Calculated properties

| Crystal | Symmetry | Functional | Cell volume per atom [Å^3/atom] |
|---|---|---|---|
| Hf5Fe4Ge | P4/mmm | MACE-MPA-0 (machine-learned potential) | 16.1 |
| FePdPt | P3m1 | DFT (r2SCAN) | 14.3 |